AgTaS3 (Cmcm) by DFT-r2SCAN -> magnetic moment per formula unit 0.00 μB
La3Ag2 (P4/mmm) by DFT-r2SCAN -> total magnetic moment 0.00 μB per formula unit
Y3Ga2Al (Pnma) by DFT-r2SCAN -> total magnetic moment 0.53 μB/formula unit
Ni2ZnSn6 (P4/mbm) by DFT-PBE -> total magnetic moment per formula unit 0.00 μB
ScFe$_5$ (P6/mmm) by DFT-PBE (remark: another spin order may be lower) -> net magnetic moment 9.06 μB/formula unit
HfVNiRh$_5$ (P4/mmm) by DFT-r2SCAN -> total spin moment 0.00 μB per formula unit
rhombohedral BiI3 (R-3) by optB86b-vdW -> magnetic moment 0.00 μB per formula unit
Ba$_2$PdCd (Amm2) by DFT-r2SCAN -> total spin moment per formula unit 0.00 μB
hafnium diantimonide (P4/nmm) by r2SCAN+rVV10 -> total spin moment 0.00 μB per formula unit
MnAl (P-1) by DFT-r2SCAN -> net magnetic moment 0.00 μB per formula unit
Ti8Co6PdPt (P2/m) by DFT-PBEsol (remark: doubtful; another spin order may be lower) -> magnetic moment 2.19 μB/formula unit
ZrMn$_6$AlSn$_5$ (P$\bar{6}$m2) by DFT-r2SCAN -> net magnetic moment 0.00 μB/formula unit
NaLiReI$_6$ (P312) by BEEF-vdW (remark: not the ground state) -> magnetic moment 3.00 μB/formula unit
Cd$_5$CuO$_6$ (P31m) by DFT-r2SCAN (remark: another spin order may be lower) -> magnetic moment 1.01 μB per formula unit
Ti$_9$Ge (Cmcm) by DFT-r2SCAN -> total magnetic moment per formula unit 0.00 μB
DyAgHg (P6$_3$/mmc) by DFT-r2SCAN (remark: 4f moments left out) -> M$_{tot}$ per f.u. 0.00 Bohr magnetons